Simulation summary

[r²SCAN] ordered Hf₀.₇₅Zr₀.₂₅B (Pmm2, no. 25): conventional cell volume = 104.5 Å³, number of atoms in the cell = 8